Calculated properties

| Crystal | Space group | Theory | Remark | Result |
|---|---|---|---|---|
| lithium gallate | P4mm | DFT (LDA) | - | unit cell volume (Z = 1) 48.00 Å³; volume per atom 12.00 Å³ |
| KYb(CO3)2 | C2/c | DFT-r2SCAN | - | unit cell volume (40 atoms) 506.8 Å³; volume per atom 12.67 Å³ |
| FePt2Pd | Pmmm | DFT-r2SCAN | - | volume of the unit cell 58.24 Å³; number of atoms in the cell 4 |
| WRe2B | Cmcm | DFT-r2SCAN | - | conventional cell volume (Z = 4) 201.3 Å³ |
| Ca2CuAl7 | P4mm | DFT (LDA) | - | volume of the conventional unit cell (Z = 1) 188.2 Å³ |
| arsenic(V) oxide | Fdd2 | DFT-PBEsol | - | unit cell volume (Z = 8) 866.2 Å³ |
| Zr2Nb5 | R-3m | SevenNet-l3i5 (machine-learned potential) | doubtful: it relaxed to a cell whose proportions differ from the given one's by over 8% | unit cell volume (hexagonal axes, Z = 3) 414.4 Å³ |
| ZrCuIn | P-62m | DFT-r2SCAN | - | volume of the unit cell 165.8 Å³; number of atoms in the cell 9; volume per atom 18.42 Å³ |
| PdCu | R-3m | PET-OMat-S (machine-learned potential) | - | unit cell volume (hexagonal axes) 81.71 Å³; number of formula units Z 3 |
| SrFeN2 | P21/c | DFT-PBEsol | - | volume of the conventional unit cell 222.7 Å³; number of atoms in the cell 16 |
| Mn4CoRu | Cmmm | DFT-r2SCAN | - | conventional cell volume 158.4 Å³; number of atoms in the cell 12 |
| alpha-PbSnF4 | P4/nmm | DFT-r2SCAN | - | unit cell volume 195.0 Å³; number of formula units Z 2; volume per atom 16.25 Å³ |
| MgZrRu4 | F-43m | r2SCAN+rVV10 | - | conventional cell volume 380.6 Å³; number of formula units Z 4; volume per atom 15.86 Å³ |
| NbV3Cu8 | C2/m | PET-OMat-S (machine-learned potential) | - | volume of the unit cell (Z = 2) 304.7 Å³ |
| Au9Li2Cu | Cmmm | DFT-r2SCAN | - | conventional cell volume 387.1 Å³; number of formula units Z 2 |
| Sc4AsSb2Bi | P2/m | PET-MAD-S 1.6 (machine-learned potential) | - | cell volume V (8 atoms) 196.7 Å³ |
| Sr2TeSeV4O16 | C2/m | DFT-r2SCAN | - | volume of the unit cell (Z = 2) 725.9 Å³ |
| ZrNb2Al | P4/mmm | DFT-r2SCAN | - | unit cell volume 74.64 Å³; number of atoms in the cell 4 |
| FePt2Cu | P4/mmm | DFT-r2SCAN | - | unit-cell volume 54.76 Å³; number of formula units Z 1 |
| Ta2Ni9Cu | P4/mmm | DFT-r2SCAN | - | unit cell volume 138.7 Å³; number of atoms in the cell 12 |
| CsRbSn2O3 | R-3m | HISS | - | cell volume (hexagonal axes, Z = 3) 518.1 Å³ |
| NaAuIn3Pb | P4/nmm | DFT-r2SCAN | - | unit cell volume (12 atoms) 318.5 Å³; volume per atom 26.54 Å³ |
| Sr4IrSn8 | Pmm2 | DFT-r2SCAN | - | volume of the conventional unit cell (Z = 1) 390.3 Å³ |
| Sc5PSe4 | I4/m | DFT-r2SCAN | - | volume of the conventional unit cell (20 atoms) 403.4 Å³; volume per atom 20.17 Å³ |